HfV4B2 in Cmmm was studied in r2SCAN, where its shear modulus equals 101 GPa, its Young's modulus equals 259 GPa, its Poisson ratio equals 0.29, its density equals 8.00 g/cm³, its hydrostatic bulk modulus equals 203 GPa and its universal anisotropy index equals 1.8.

Within PBEsol, CoBe8Ga in R3m is found to have a shear modulus of 89 GPa and a Young's modulus of 219 GPa.

Within r2SCAN, Y6Cu5Ag in Cmmm is found to have a shear modulus of 36.3 GPa, a Young's modulus of 93.6 GPa, a Poisson ratio of 0.29, a density of 6.23 g/cm³, a hydrostatic bulk modulus of 74.3 GPa and a universal anisotropy index of 0.00.

Sc2HfSb3 in I4/mmm was studied in r²SCAN+rVV10, where its shear modulus equals 47.8 GPa, its Young's modulus equals 120 GPa, its Poisson ratio equals 0.26, its density equals 7.11 g/cm³, its hydrostatic bulk modulus equals 83.4 GPa and its universal anisotropy index equals 1.4.

RbEr2Cu3S5 in Cmcm was studied in r2SCAN, where its shear modulus equals 37.1 GPa, its Young's modulus equals 92.7 GPa, its Poisson ratio equals 0.25, its density equals 5.78 g/cm³, its hydrostatic bulk modulus equals 61.5 GPa and its universal anisotropy index equals 0.28.

RhPdPt2 in P4/mmm was studied in r2SCAN, where its shear modulus equals 88.8 GPa, its Young's modulus equals 236 GPa, its Poisson ratio equals 0.33, its density equals 16.7 g/cm³, its hydrostatic bulk modulus equals 232 GPa and its universal anisotropy index equals 0.52.

Within r²SCAN+rVV10, IrHgIn2 in P42/mnm is found to have a shear modulus of 54 GPa and a Young's modulus of 138 GPa.

Within r2SCAN, Sc3Ge2 in R-3 is found to have a shear modulus of 53.6 GPa, a Young's modulus of 131 GPa, a Poisson ratio of 0.23, a density of 4.45 g/cm³, a hydrostatic bulk modulus of 78.2 GPa and a universal anisotropy index of 0.33.

Zr2NiRh in P21/m was studied in r2SCAN, where its shear modulus equals 37.7 GPa, its Young's modulus equals 105 GPa, its Poisson ratio equals 0.39, its density equals 8.23 g/cm³, its hydrostatic bulk modulus equals 154 GPa and its universal anisotropy index equals 0.84.

Within r²SCAN+rVV10, NaSn3Te4 in Cmmm is found to have a shear modulus of 20 GPa and a Young's modulus of 53 GPa.

Ca4Al3Sn in Pmm2 was studied in r2SCAN, where its shear modulus equals 25.5 GPa, its Young's modulus equals 62.7 GPa, its Poisson ratio equals 0.23, its density equals 2.57 g/cm³, its hydrostatic bulk modulus equals 37.7 GPa and its universal anisotropy index equals 0.59.

ZrMnSi2 in Immm was studied in r2SCAN, where its shear modulus equals 111 GPa and its Young's modulus equals 261 GPa.

Within r²SCAN+U+rVV10, O1-NiO2 in P-3m1 is found to have a shear modulus of 53.9 GPa, a Young's modulus of 133 GPa, a Poisson ratio of 0.24, a density of 5.21 g/cm³, a hydrostatic bulk modulus of 43.3 GPa and a universal anisotropy index of 14.

Na2MnP2O7 in P-1 was studied in r²SCAN+U, where its shear modulus equals 31.9 GPa, its Young's modulus equals 78.6 GPa, its Poisson ratio equals 0.23, its density equals 3.15 g/cm³, its hydrostatic bulk modulus equals 45.9 GPa and its universal anisotropy index equals 1.3.

Sr2FeIr in R3m was studied in r²SCAN+rVV10, where its shear modulus equals 12.5 GPa, its Young's modulus equals 33.0 GPa, its Poisson ratio equals 0.32, its density equals 5.63 g/cm³, its hydrostatic bulk modulus equals 25.9 GPa and its universal anisotropy index equals 5.1.

Cs2LiNd(BO3)2 in Pbcm was studied in r2SCAN, where its shear modulus equals 27.9 GPa, its Young's modulus equals 72.1 GPa, its Poisson ratio equals 0.29, its density equals 4.77 g/cm³, its hydrostatic bulk modulus equals 57.7 GPa and its universal anisotropy index equals 0.21.